Computed values

cubic GeV4Te4S4 [No. 216] was studied in r²SCAN, where its electron band mass equals 0.26 m_e.

Within r²SCAN, CsTlPbF4 [I4mm] is found to have an electron band mass of 1.10 m_e.

Within r²SCAN, orthorhombic EuTmCuS3 [No. 63] is found to have an electron band mass of 0.81 m_e.

K2LiEuCl6 [Fm-3m] was studied in r2SCAN+rVV10, where its electron band mass equals 5.30 m_e.

HfZr2S3Se3 [R3] was studied in r2SCAN+D3(BJ), where its electron band mass equals 0.61 m_e.

orthorhombic YAuOS [No. 67] (+2% biaxial strain in the (001) plane, other dimensions held) was studied in GLLB-SC, where its electron band mass equals 1.30 m_e.

CsAuF3 [C2/m] was studied in r²SCAN, where its electron band mass equals 1.10 m_e.

cubic LiTiCoSi [No. 216] was studied in r²SCAN, where its electron band mass equals 4.10 m_e.

Pa(SO4)2F [P-3m1] was studied in r²SCAN, where its electron band mass equals 5.30 m_e.

CsSnI2Br perovskite [P4/mmm] was studied in r2SCAN+rVV10, where its electron band mass equals 0.17 m_e.

Rb6GaBAs4 [C2] was studied in GGA-PBEsol, where its electron band mass equals 0.31 m_e.

Within r2SCAN+rVV10, rhombohedral K3Sc3HfSe8 [No. 166] is found to have an electron band mass of 0.78 m_e.